Within r²SCAN, henmilite (Ca₂Cu[B(OH)₄]₂(OH)₄) is found to have a stiffness coefficient c11 of 72.0 GPa, a stiffness coefficient c12 of 27.0 GPa, a stiffness coefficient c13 of 29.4 GPa, a stiffness coefficient c22 of 73.2 GPa, a stiffness coefficient c23 of 29.8 GPa and a stiffness coefficient c33 of 76.7 GPa.
Within r²SCAN, NiRh₂Pt₆ in C2/m is found to have a stiffness coefficient c11 of 365 GPa, a stiffness coefficient c12 of 205 GPa, a stiffness coefficient c13 of 166 GPa, a stiffness coefficient c22 of 345 GPa, a stiffness coefficient c23 of 201 GPa and a stiffness coefficient c33 of 381 GPa.
Within r²SCAN+U and HSE06, NiMnO₂(OH) in Cmc2₁ is found to have a stiffness coefficient c11 of 337 GPa, a stiffness coefficient c12 of 86.5 GPa, a stiffness coefficient c13 of 79.9 GPa, a stiffness coefficient c22 of 282 GPa, a stiffness coefficient c23 of 94.9 GPa and a stiffness coefficient c33 of 201 GPa.
PbB₅O₇F₃ in Cmc2₁ was studied in r²SCAN, where its stiffness coefficient c11 equals 187 GPa, its stiffness coefficient c12 equals 5.6 GPa, its stiffness coefficient c13 equals 23.1 GPa, its stiffness coefficient c22 equals 69.7 GPa, its stiffness coefficient c23 equals 9.3 GPa and its stiffness coefficient c33 equals 53.2 GPa.
Within r²SCAN, Ba₃Ho₄O₉ in R32 is found to have a stiffness coefficient c11 of 199 GPa, a stiffness coefficient c12 of 88.2 GPa, a stiffness coefficient c13 of 60.0 GPa, a stiffness coefficient c33 of 221 GPa, a stiffness coefficient c44 of 42.5 GPa and a stiffness coefficient c14 of -5.1 GPa.
FeRh₆Ga₅ in Cmmm was studied in r²SCAN, where its stiffness coefficient c44 equals 93.9 GPa, its stiffness coefficient c55 equals 97.9 GPa and its stiffness coefficient c66 equals 69.7 GPa.
Ba₆Sr₈Ca in R3̄ was studied in r²SCAN, where its stiffness coefficient c15 equals -0.6 GPa.
Within r²SCAN+rVV10, C₃₂H₃₆FeN₄ in P1̄ is found to have a stiffness coefficient c24 of -0.1 GPa, a stiffness coefficient c25 of -2.6 GPa, a stiffness coefficient c26 of 3.8 GPa, a stiffness coefficient c34 of 1.6 GPa, a stiffness coefficient c35 of -2.8 GPa and a stiffness coefficient c36 of 4.2 GPa.